Si3GeSn2 in Cm, #8 by r²SCAN -> volume of the unit cell 297.8 Å³, number of formula units Z 2, volume per atom 24.82 Å³
cubic cesium silver antimony chloride by r²SCAN -> unit-cell volume (40 atoms) 1229 Å³
InGaSe3 in Cmc21, #36 by r²SCAN+D3(BJ) -> cell volume (20 atoms) 512.4 Å³
MgAl2GeSb4 in I-42m, #121 by r²SCAN+rVV10 -> unit-cell volume (Z = 2) 481.0 Å³, volume per atom 30.06 Å³
W2IrNi in Pmm2, #25 by r²SCAN -> cell volume (4 atoms) 56.36 Å³
C34H54Se2 in P-1, #2 by HSE06+D3 -> unit cell volume 751.7 Å³, number of formula units Z 1, volume per atom 8.352 Å³
Ca3La3Sn2 in Pmmm by PET-MAD-S 1.6 (machine-learned potential) -> unit cell volume 254.6 Å³, number of atoms in the cell 8
Hf2Nb2CN3 in P4mm, #99 by HSE06 -> unit cell volume 89.96 Å³, number of atoms in the cell 8